First-principles data

With r²SCAN, we obtain for RbTaO3 in Pm-3m a unit cell volume (5 atoms) of 65.60 Å³.
With r²SCAN, we obtain for B2 LaMg a unit cell volume of 63.02 Å³, a number of formula units Z of 1 and a volume per atom of 31.51 Å³.
With HSE, we obtain for WRu4 in I4/m a unit cell volume of 138.0 Å³ and a number of formula units Z of 2.
With r²SCAN, we obtain for chalcopyrite CuAlTe₂ a unit cell volume of 437.9 Å³, a number of formula units Z of 4 and a volume per atom of 27.37 Å³.
With rigid-ion Morse (force field), we obtain for Mg₄Zn₃O₇ in R3̄m, #166 a unit cell volume (hexagonal axes, Z = 3) of 391.5 Å³.
With r²SCAN, we obtain for Hf₂ZrPtAu₂Al₃ in Amm2, #38 a unit cell volume of 323.6 Å³ and a number of formula units Z of 2.
With GGA-PBEsol, we obtain for BaMnRhP₂ in F222, #22 a unit cell volume (20 atoms) of 370.4 Å³.
Calculations on MgGeIn₂O₅ in P3m1, #156 with r²SCAN+rVV10 yield a unit cell volume (Z = 1) of 112.6 Å³.
Calculations on SrNiPuO₆ in C2/c, #15 with r²SCAN+U yield a unit cell volume of 511.6 Å³ and a number of formula units Z of 4.
Calculations on Al₂SnO₅ in P1̄, #2 with r²SCAN+rVV10 yield a unit cell volume (32 atoms) of 343.7 Å³.
With r²SCAN+rVV10, we obtain for δ-K₃AlF₆ a unit cell volume (40 atoms) of 611.2 Å³.
With AM05, we obtain for Ag₅IO₆ in R3̄c, #167 a unit cell volume (hexagonal axes, 72 atoms) of 969.8 Å³.
Calculations on BaGeSb in Cmcm, #63 with r²SCAN+rVV10 yield a unit cell volume of 385.6 Å³ and a number of formula units Z of 4.
Calculations on AuInSe₄ in C2/m, #12 with MS-B86bl yield a unit cell volume of 299.3 Å³ and a number of atoms in the cell of 12.
With HSEsol, we obtain for BaBi₂Nb₂O₉ in Cmc2₁, #36 a unit cell volume of 776.7 Å³, a number of formula units Z of 4 and a volume per atom of 13.87 Å³.
Calculations on Pb15TiO17 in Pmm2 with r²SCAN yield a unit cell volume of 648.4 Å³ and a number of formula units Z of 1.
With r²SCAN, we obtain for TaNb2Mn8Al in P3m1 a unit cell volume (12 atoms) of 169.7 Å³.
Calculations on LaRhGe₂ in Cmcm, #63 with r²SCAN+rVV10 yield a unit cell volume (Z = 4) of 327.4 Å³.
With r²SCAN, we obtain for Li₂ZrTeO₆ in R3, #146 a unit cell volume (hexagonal axes) of 320.5 Å³ and a number of atoms in the cell of 30.
Calculations on AlGeS in R3̄m, #166 with rev-vdW-DF2 yield a unit cell volume (hexagonal axes, Z = 6) of 402.7 Å³.
With GGA-PBEsol, we obtain for CdHgS2 in P-4m2 a unit cell volume of 100.6 Å³ and a number of formula units Z of 1.
With r²SCAN, we obtain for VCoNiGa in I4̄m2, #119 a unit cell volume (Z = 2) of 95.76 Å³.
Calculations on YFe10Ge2 in I4/mmm with r²SCAN yield a unit cell volume of 360.4 Å³ and a number of formula units Z of 2.
With SevenNet-l3i5 (machine-learned potential), we obtain for HfZr₂PdNi₃Sb₄ in Pm, #6 a unit cell volume of 216.1 Å³ and a number of atoms in the cell of 11.
With r²SCAN, we obtain for Mn₃Fe₆Ni₄Pt₂ in P1̄, #2 (remark: doubtful) a unit cell volume (15 atoms) of 188.4 Å³.
Calculations on Ca₂Rh₃As in R3̄m, #166 with mBEEF yield a unit cell volume (hexagonal axes, Z = 3) of 314.8 Å³.
With DFT-LDA, we obtain for Sn2TeS in P4/mmm a unit cell volume of 108.3 Å³, a number of formula units Z of 1 and a volume per atom of 27.07 Å³.
With mBEEF, we obtain for VWPt₆ in P6̄m2, #187 a unit cell volume of 115.4 Å³, a number of atoms in the cell of 8 and a volume per atom of 14.42 Å³.
Calculations on In in Pmmm, #47 with r²SCAN+rVV10 yield a unit cell volume of 1866 Å³ and a number of atoms in the cell of 71.
Calculations on NaCl-type SrO with PET-MAD-S 1.6 (machine-learned potential) yield a unit cell volume of 137.8 Å³ and a number of atoms in the cell of 8.
With r²SCANh, we obtain for RbTi₂N₃ in Cmc2₁, #36 a unit cell volume (24 atoms) of 355.7 Å³.
Calculations on NaBaYCl₆ in P3̄1c, #163 with r²SCAN+rVV10 yield a unit cell volume (Z = 2) of 547.7 Å³.